Computed values

With r²SCAN, we obtain for MgPtZn4 (#216) an absorption cross section per unit volume of a small sphere in water from 400 to 700 nm of 6.6 μm²/μm³ and an absorption cross section per unit volume of a small sphere in water from 700 to 1350 nm of 1.4 μm²/μm³.
Calculations on Ca5Ni2As (#140) with r²SCAN yield an absorption cross section per unit volume of a small sphere in water from 400 to 700 nm of 21 μm²/μm³ and an absorption cross section per unit volume of a small sphere in water from 700 to 1350 nm of 9.7 μm²/μm³.
Calculations on TmIr2 (Fd-3m) with r²SCAN yield an absorption cross section per unit volume of a small sphere in water from 400 to 700 nm of 11 μm²/μm³ and an absorption cross section per unit volume of a small sphere in water from 700 to 1350 nm of 3.3 μm²/μm³.
With r²SCAN, we obtain for ZrCu2Al4 (P21/m) an absorption cross section per unit volume of a small sphere in water from 400 to 700 nm of 8.8 μm²/μm³ and an absorption cross section per unit volume of a small sphere in water from 700 to 1350 nm of 3.8 μm²/μm³.
Calculations on SrTi3Bi4 (#69) with r²SCAN+rVV10 yield an absorption cross section per unit volume of a small sphere in water from 400 to 700 nm of 15 μm²/μm³ and an absorption cross section per unit volume of a small sphere in water from 700 to 1350 nm of 3.5 μm²/μm³.
Calculations on La10Ge4N3 (I4/mmm) with r²SCAN yield an absorption cross section per unit volume of a small sphere in water from 400 to 700 nm of 16 μm²/μm³ and an absorption cross section per unit volume of a small sphere in water from 700 to 1350 nm of 8.5 μm²/μm³.
With r²SCAN, we obtain for LiBaCu2P2 (#164) an absorption cross section per unit volume of a small sphere in water from 400 to 700 nm of 14 μm²/μm³ and an absorption cross section per unit volume of a small sphere in water from 700 to 1350 nm of 14 μm²/μm³.
Calculations on NbRh5In4 (P4/mmm) with r²SCAN yield an absorption cross section per unit volume of a small sphere in water from 400 to 700 nm of 17 μm²/μm³ and an absorption cross section per unit volume of a small sphere in water from 700 to 1350 nm of 5.5 μm²/μm³.
With r²SCAN, we obtain for Ru6ZnSi5 (#71) an absorption cross section per unit volume of a small sphere in water from 400 to 700 nm of 9.9 μm²/μm³ and an absorption cross section per unit volume of a small sphere in water from 700 to 1350 nm of 13 μm²/μm³.
With r²SCAN, we obtain for V2Ni9Cu (#123) an absorption cross section per unit volume of a small sphere in water from 400 to 700 nm of 8.9 μm²/μm³ and an absorption cross section per unit volume of a small sphere in water from 700 to 1350 nm of 2.3 μm²/μm³.
Calculations on Ba3Al11 (#71) with r²SCAN yield an absorption cross section per unit volume of a small sphere in water from 400 to 700 nm of 12 μm²/μm³ and an absorption cross section per unit volume of a small sphere in water from 700 to 1350 nm of 4.4 μm²/μm³.
Calculations on Hf5Al2C3 (#166) with r²SCAN yield an absorption cross section per unit volume of a small sphere in water from 400 to 700 nm of 15 μm²/μm³ and an absorption cross section per unit volume of a small sphere in water from 700 to 1350 nm of 6.6 μm²/μm³.
With r²SCAN, we obtain for RuAu5Zn6 (#65) an absorption cross section per unit volume of a small sphere in water from 400 to 700 nm of 18 μm²/μm³ and an absorption cross section per unit volume of a small sphere in water from 700 to 1350 nm of 3.9 μm²/μm³.
Calculations on Fe2Co2Pt3 (#65) with r²SCAN yield an absorption cross section per unit volume of a small sphere in water from 400 to 700 nm of 11 μm²/μm³ and an absorption cross section per unit volume of a small sphere in water from 700 to 1350 nm of 3.8 μm²/μm³.
With r²SCAN, we obtain for Hf2ZrMn (#123) an absorption cross section per unit volume of a small sphere in water from 400 to 700 nm of 18 μm²/μm³ and an absorption cross section per unit volume of a small sphere in water from 700 to 1350 nm of 4.6 μm²/μm³.
Calculations on Ca2Ag5Al5 (#38) with r²SCAN yield an absorption cross section per unit volume of a small sphere in water from 400 to 700 nm of 14 μm²/μm³ and an absorption cross section per unit volume of a small sphere in water from 700 to 1350 nm of 5.0 μm²/μm³.
With r²SCAN, we obtain for Zr3NbSn2C2 (#156) an absorption cross section per unit volume of a small sphere in water from 400 to 700 nm of 13 μm²/μm³ and an absorption cross section per unit volume of a small sphere in water from 700 to 1350 nm of 6.6 μm²/μm³.
Calculations on Ag2Au9Ga (#123) with r²SCAN yield an absorption cross section per unit volume of a small sphere in water from 400 to 700 nm of 28 μm²/μm³ and an absorption cross section per unit volume of a small sphere in water from 700 to 1350 nm of 1.7 μm²/μm³.
Calculations on HfTaN (P4/nmm) with r²SCAN yield an absorption cross section per unit volume of a small sphere in water from 400 to 700 nm of 23 μm²/μm³ and an absorption cross section per unit volume of a small sphere in water from 700 to 1350 nm of 5.7 μm²/μm³.
Calculations on Zr2Ti3Si4 (#14) with r²SCAN yield an absorption cross section per unit volume of a small sphere in water from 400 to 700 nm of 14 μm²/μm³ and an absorption cross section per unit volume of a small sphere in water from 700 to 1350 nm of 5.8 μm²/μm³.
Calculations on Sr2Cu5Ge3 (#72) with r²SCAN yield an absorption cross section per unit volume of a small sphere in water from 400 to 700 nm of 27 μm²/μm³ and an absorption cross section per unit volume of a small sphere in water from 700 to 1350 nm of 5.5 μm²/μm³.
Calculations on Sc6RuZn5 (#65) with r²SCAN yield an absorption cross section per unit volume of a small sphere in water from 400 to 700 nm of 16 μm²/μm³ and an absorption cross section per unit volume of a small sphere in water from 700 to 1350 nm of 8.3 μm²/μm³.
With r²SCAN, we obtain for Sr3Rh8B6 (#69) an absorption cross section per unit volume of a small sphere in water from 400 to 700 nm of 17 μm²/μm³ and an absorption cross section per unit volume of a small sphere in water from 700 to 1350 nm of 6.1 μm²/μm³.
With r²SCAN, we obtain for Pd7SnSi2 (#139) an absorption cross section per unit volume of a small sphere in water from 400 to 700 nm of 19 μm²/μm³ and an absorption cross section per unit volume of a small sphere in water from 700 to 1350 nm of 6.1 μm²/μm³.